Calculated properties

At the r²SCAN level, Mg2Sc2Ta (I4/mmm) shows a volume of the conventional unit cell of 218.9 Å³, a number of formula units Z of 2 and a volume per atom of 21.89 Å³.

According to PET-MAD-S 1.6+D3(BJ) (machine-learned potential), C4H6Cl10Sn4 (P-1) has a volume of the conventional unit cell (Z = 1) of 496.3 Å³.

At the r2SCAN+rVV10 level, C16H15ClN2OS (P-1) shows a volume of the conventional unit cell (Z = 2) of 736.6 Å³.

According to TM, Sr3As2P (P-62m) has a volume of the conventional unit cell of 353.9 Å³ and a number of formula units Z of 2.

At the DFT-LDA level, SbTe (Fm-3m) shows a volume of the conventional unit cell of 241.5 Å³ and a number of formula units Z of 4.

At the PET-OMat-S (machine-learned potential) level, SrMn2Sb2 (P-3m1) (remark: not the ground state; doubtful: it relaxed to a cell whose proportions differ from the given one's by over 8%) shows a volume of the conventional unit cell of 144.4 Å³, a number of atoms in the cell of 5 and a volume per atom of 28.89 Å³.

According to N12, Zn2In3 (P-3m1) has a volume of the conventional unit cell of 113.0 Å³ and a number of formula units Z of 1.

At the LAK level, A15 trimolybdenum silicide shows a volume of the conventional unit cell of 120.6 Å³ and a number of formula units Z of 2.

At the r²SCAN level, Cs2Ag(CO3)2 (C2/m) shows a volume of the conventional unit cell (22 atoms) of 399.5 Å³ and a volume per atom of 18.16 Å³.

At the r2SCAN+rVV10 level, CdZn2Se3 (Cc) shows a volume of the conventional unit cell (Z = 4) of 582.5 Å³.

At the PET-OMat-S (machine-learned potential) level, RbTaBr3 (P6_3/mmc) shows a volume of the conventional unit cell (Z = 2) of 316.0 Å³.

According to SevenNet-l3i5 (machine-learned potential), Fe2BC (P-6m2) has a volume of the conventional unit cell (16 atoms) of 129.9 Å³.